{"formula": "orthorhombic strontium hafnium oxide", "sg": "Pnma", "xc": "GGA-PBEsol", "unit cell volume [Å³]": 269.6, "number of atoms in the cell": 20}
{"formula": "Ge6SSe4Te", "sg": "Cm", "xc": "HSE", "unit cell volume (24 atoms) [Å³]": 568.6}
{"formula": "tetragonal Ca5Sb2OTe", "sg": "P4/mmm", "xc": "DFT-LDA", "unit cell volume [Å³]": 229.6, "number of formula units Z": 1}
{"formula": "GaGeTe", "sg": "R-3m", "xc": "HSE06+D3", "unit cell volume (hexagonal axes) [Å³]": 476.8, "number of formula units Z": 6}
{"formula": "tetragonal LuSF", "sg": "P4/nmm", "xc": "rev-vdW-DF2", "remark": "doubtful: the cell isn't fully relaxed", "unit cell volume (6 atoms) [Å³]": 91.34, "volume per atom [Å³]": 15.22}
{"formula": "trigonal BaSrZn2Sn2", "sg": "P-3m1", "xc": "HSE", "unit cell volume [Å³]": 180.8, "number of atoms in the cell": 6}
{"formula": "triclinic Ba2MnAlN3", "sg": "P1", "xc": "r²SCAN", "unit cell volume [Å³]": 601.4, "number of formula units Z": 4}
{"formula": "orthorhombic Ti3IrB4", "sg": "Pmmm", "xc": "r²SCAN", "unit cell volume (8 atoms) [Å³]": 80.64}